Calculated properties

Na₂Cu(CO₃)(SO₄) (space group P2₁/m) by r2SCAN+SOC -> spin magnetisation 0.08 T
Ba3Rh8B6 (space group Fmmm) by r2SCAN meta-GGA -> volume 14.7 Å³ per atom
ZrRhAs (space group F4̄3m) by r2SCAN meta-GGA -> shear modulus 64 GPa, Young's modulus 169 GPa
TaNi2Au (space group I-4m2) by r2SCAN meta-GGA -> shear modulus 60.3 GPa, Young's modulus 166 GPa, Poisson ratio 0.38, density 15 g/cm³, hydrostatic bulk modulus 227 GPa, universal anisotropy index 3.2
Ca2Pt2Si (space group Fdd2) by r2SCAN meta-GGA -> resistivity times mean free path along worst axis 70.3 ×10⁻¹⁶ Ω m²
MgRuTeO₆ (space group P4₂nm) by r2SCAN meta-GGA -> bulk over shear modulus 1.83, longitudinal sound speed 7.56 km/s, transverse sound speed 4.25 km/s, mean sound speed 4.73 km/s, Debye temperature 636 K, minimum lattice thermal conductivity 1.8 W/(m K)
AgMgSbO₄ (space group I4̄) by HSE06 hybrid DFT (remark: doubtful) -> hole mass (harmonic mean over directions) 4.756 m_e
CuScHfSe₄ (space group Imma), point defect V_Cu, growth conditions most conducive to defect formation by r2SCAN with HSE06 band edges -> formation energy with Fermi level at valence band top (charge 0) 0.44 eV, formation energy with Fermi level at valence band top (charge -1) 0.44 eV
CeAsO₃ (space group P2₁/c) by r2SCAN+U -> other spins edge below the valence band top 1.49 eV, other spins edge above the conduction band bottom 0.49 eV
ScBiS2 (space group P1) by HSE06 hybrid DFT -> calculated smallest direct gap 1.353 eV, hole mass (harmonic mean over directions) 0.222 m_e
Al₂₆.₉Si₁₄.₅O₃₆.₉N₂₁.₇ glass by r2SCAN with HSE06's shift (remark: a learned potential made the glass) -> calculated Tauc gap 5.010 eV, refractive index at 633 nm 1.802
Yb₃AuIn₃Ge₂ (space group P6̄2m) by r2SCAN meta-GGA -> permittivity at 633 nm (ε1) 4.2, permittivity at 633 nm (ε2) 28
C₃₈H₁₈O₁₂S₂ (space group P1̄) by r2SCAN+rVV10 -> electron mass (at 16° from [11−1]) 1.8 m_e, electron mass (at 20° from the normal to the ac plane) 5.9 m_e, electron mass (at 19° from a) 18 m_e
BaMoSe₃ (space group Pm3̄m) by WC -> volume 24.8 Å³ per atom
CoCrS₃ (space group P2₁/m) by r2SCAN shifted to the HSE06 gap -> calculated onset above band gap 0.58 eV, onset of direct absorption at 10 per μm 1.67 eV, direct absorption at 589 nm 30 per μm, efficiency of an ideal solar cell 0.5 μm thick by direct absorption 15.2 %
SrCu₂O₂ (space group I4₁/amd), point defect V_Sr, growth conditions most conducive to defect formation by r2SCAN with HSE06 band edges (remark: further charges may be stable) -> formation energy with Fermi level at valence band top (charge -2) 2.80 eV
LaAgO₂ (space group R3̄m) by HSE06 hybrid DFT -> calculated band gap 4.23 eV
Ge₈S₃Te₅ (space group Cm), point defect V_Te[0] (site 3 of 3), periodic cell with 32 atoms by HSE06 hybrid DFT -> calculated widest gap near the Fermi level 0.525 eV, calculated gap between filled and empty levels 0.525 eV
GaV₃O₉ (space group C2/c) by r2SCAN meta-GGA -> electron Frohlich coupling 4.63, electron polaron binding 357 meV, electron polaron mass 13 m_e, mean longitudinal polar phonon 72 meV
Y₂Ti₂O₇ (yttrium dititanate) (space group C2/m), hole-type charge carriers by r2SCAN+SOC -> Seebeck coefficient at 900 K (doping 1e+18 per cm³) 828 μV/K, Seebeck coefficient at 900 K (doping 1e+19 per cm³) 630 μV/K, Seebeck coefficient at 900 K (doping 1e+20 per cm³) 432 μV/K, Seebeck coefficient at 900 K (doping 1e+21 per cm³) 242 μV/K
AgZn₇ (space group Fm3̄m) by r2SCAN meta-GGA -> plasma frequency 9.20 eV, rms Fermi velocity 13.0 ×10⁵ m/s, resistivity times mean free path 8.01 ×10⁻¹⁶ Ω m²
Cd₂SnO₄ (cadmium stannate) (space group C2/m) by MACE-MPA-0 (machine-learned potential) -> formation energy -1.41 eV per atom
Mg2Ga (space group Pnma) by r2SCAN meta-GGA -> interband ε2 (0.5 eV) 53, interband ε2 (0.75 eV) 32, interband ε2 (1 eV) 34, interband ε2 (1.25 eV) 40, interband ε2 (1.5 eV) 54, interband ε2 (2 eV) 41
RbAuZn(0001) surface (space group P3̄m1) by r2SCAN meta-GGA -> surface energy 0.26 J/m²
Ca2GeB2O7 (space group P-421m) by r2SCAN meta-GGA -> refractive indices for light polarised (across c) 1.776, refractive indices for light polarised (along c) 1.745
In₇AlSb₈ (space group R3m) by r2SCAN meta-GGA -> volume 34.5 Å³ per atom
Ac(BH₄)₃ (space group Fm3̄c) by r2SCAN meta-GGA -> nearest neighbours (B–H) 1.22 Å, nearest neighbours (Ac–H) 2.56 Å
Y₂Pt₉Ga (space group P4/mmm) by r2SCAN meta-GGA -> volume 16.4 Å³ per atom
Zr2NiIr (space group Pmn21) by r2SCAN meta-GGA -> mean Bader basin volume (Zr) 14.0 Å³, mean Bader basin volume (Ni) 17.4 Å³, mean Bader basin volume (Ir) 25.3 Å³
MoO(SO₄) (space group P1̄) by r2SCAN+U -> elastic constant (C44) 69.8 GPa, elastic constant (C55) 79.6 GPa, elastic constant (C66) 63.3 GPa, elastic constant (C14) -23.0 GPa, elastic constant (C15) 13.7 GPa, elastic constant (C16) -48.5 GPa
Ti2Ru3Ge (space group Cmmm) by r2SCAN meta-GGA -> volume 14.0 Å³ per atom
PbSe3 (space group P21/m), electrons by r2SCAN+SOC (remark: The undoped crystal's own electrons and holes change the coefficient by 10 μV/K or more up to 10¹⁸ per cm³ at 300 K, up to 10¹⁹ at 600 K and up to 10²⁰ at 900 K, and the second set's often at heavier doping and lower temperature too. Those values, of which some even have their sign reversed, hang on the gap, and on giving electrons and holes the same relaxation time. r2SCAN usually makes a gap too narrow. HSE06 gives these bands a gap of 0.39 eV) -> Seebeck coefficient at 300 K (doping 1e+18 per cm³) -380 μV/K, Seebeck coefficient at 300 K (doping 1e+19 per cm³) -218 μV/K, Seebeck coefficient at 300 K (doping 1e+20 per cm³) -81 μV/K, Seebeck coefficient at 300 K (doping 1e+21 per cm³) -46 μV/K